Computed values

formula & symmetry & functional & surface energy of the most stable facet and termination [J m⁻²] & work function Φ for the most stable facet and termination [eV] \\
\hline
Sc4Sb3 & I-43d & r2SCAN+rVV10 & 0.96 & 3.91 \\